First-principles data

Formula, Space group, System, Theory, Result
intermetallic Co4PtNi4, "I4/mmm, tetragonal", +2.4% uniaxial strain parallel to [100], SevenNet-l3i5 (machine-learned potential), "energy relative to the unstrained cell 5.060 meV/atom; uniaxial stress, positive in tension 5.656 GPa"
cesium potassium silver antimonide CsKAgSb, "P2_1/m, monoclinic", (001) plane strained biaxially by -2.4%, DFT (PBEsol), "energy relative to the unstrained cell 2.496 meV/atom; mean in-plane stress, positive in tension -0.456 GPa"